According to r2SCAN+rVV10, Ag2SrSiSe4 in I222, orthorhombic has a calculated energy gap of 0.50 eV.
According to HSE06 hybrid DFT, Cs2TiS3 in Cmcm has a calculated energy gap of 2.23 eV.
According to PBE0@PBE, cristobalite-type BPO4 in I-4 (at 3 GPa) has a calculated energy gap of 10.40 eV.
At the PBE0 level, BN in F-43m shows a calculated energy gap of 6.64 eV. Experimentally, it has a band gap of 6.1 eV (cubic).